With HSE06, we obtain for AlTi4S8 (F-43m) a sizes of the largest moments within atomic spheres (Ti) of 0.62 μB.

Calculations on Mn3B7O13I (F-43c) with HSE06 yield a sizes of the largest moments within atomic spheres (Mn) of 4.22 μB.

With HSE06, we obtain for Ba₂Co₄O₇Cl (P-1) a sizes of the largest moments within atomic spheres (Co) of 2.67 μB and a sizes of the largest moments within atomic spheres (O) of 0.13 μB.

Calculations on SrMg2VF8 (Cmmm) with HSE06 yield a sizes of the largest moments within atomic spheres (V) of 2.28 μB.

With HSE06, we obtain for BaZn₃F₉ (P6/mmm) a sizes of the largest moments within atomic spheres (Zn) of 0.12 μB and a sizes of the largest moments within atomic spheres (F) of 0.12 μB.

Calculations on Ba₄AgSbI₂ (P2/m) with HSE06 yield a sizes of the largest moments within atomic spheres (Ag) of 0.14 μB and a sizes of the largest moments within atomic spheres (Ba) of 0.12 μB.

With HSE06, we obtain for Ba3Mn2ZrO9 (P63/mmc) a sizes of the largest moments within atomic spheres (Mn) of 2.62 μB.

With HSE06, we obtain for CsZnMnF₆ (Imma) a sizes of the largest moments within atomic spheres (Mn) of 3.31 μB.

With HSE06, we obtain for Fe₂Pt₂O₇ (Fd-3m) a sizes of the largest moments within atomic spheres (Fe) of 4.12 μB and a sizes of the largest moments within atomic spheres (O) of 0.12 μB.

With HSE06, we obtain for Ag(BF₄)F (P4/n) a sizes of the largest moments within atomic spheres (Ag) of 0.57 μB.

With HSE06, we obtain for Ni₂SeS (I-42d) a sizes of the largest moments within atomic spheres (Ni) of 1.44 μB, a sizes of the largest moments within atomic spheres (Se) of 0.21 μB and a sizes of the largest moments within atomic spheres (S) of 0.17 μB.

Calculations on orthorhombic copper niobate with HSE06 yield a sizes of the largest moments within atomic spheres (Cu) of 0.77 μB.

With HSE06, we obtain for NiCo₂O₆ (C2/m) a sizes of the largest moments within atomic spheres (Co) of 1.02 μB.

Calculations on CaAgCu₂F₈ (I-4) with HSE06 yield a sizes of the largest moments within atomic spheres (Cu) of 0.81 μB and a sizes of the largest moments within atomic spheres (Ag) of 0.66 μB.

Calculations on HfNbTe₄ (P2/m) with HSE06 yield a sizes of the largest moments within atomic spheres (Nb) of 0.59 μB.

With HSE06, we obtain for C₈H₆Cl₂CuN₂ (C2/m) a sizes of the largest moments within atomic spheres (Cu) of 0.68 μB.